Computed values

Task: estimate the r²SCAN result for melt-quenched amorphous GeAsTeS (atomic ratio Ge:As:Te:S = 21:26:48:5) (remark: a learned potential made the glass).
Answer: ε_s 20.515

Task: estimate the r²SCAN result for melt-quenched amorphous Sc–Ta–Hf–Zr–O (12 at.% Sc, 12 at.% Ta, 7.7 at.% Hf, 1.7 at.% Zr and 66.7 at.% O) (remark: a learned potential made the glass).
Answer: ε_s 19.3

Q: What does r²SCAN give for melt-quenched amorphous In–Ga–Si–O (21.2 at.% In, 9.6 at.% Ga, 7.7 at.% Si and 61.5 at.% O) (remark: a learned potential made the glass)?
A: The ε_s is 12.3.

Task: estimate the r²SCAN result for melt-quenched amorphous GeAsSe (atomic ratio Ge:As:Se = 30:21:49) (remark: a learned potential made the glass).
Answer: ε_s 12.861

Task: estimate the r²SCAN result for melt-quenched amorphous Zn–Sn–In–Ga–O (26.6 at.% Zn, 8.3 at.% Sn, 4.8 at.% In, 3.9 at.% Ga and 56.3 at.% O) (remark: a learned potential made the glass).
Answer: ε_s 12.897

Task: estimate the r²SCAN result for melt-quenched amorphous Si–Mg–O–N (31 at.% Si, 10.3 at.% Mg, 31.7 at.% O and 27 at.% N) (remark: a learned potential made the glass).
Answer: ε_s 7.89

Q: What does r²SCAN give for amorphous Si56Ge25Zn12Ti7 oxide (remark: a learned potential made the glass)?
A: The ε_s is 5.647.

Task: estimate the r²SCAN result for melt-quenched amorphous Si–Al–O–N (26.1 at.% Si, 11.2 at.% Al, 50.2 at.% O and 12.5 at.% N) (remark: a learned potential made the glass).
Answer: ε_s 5.401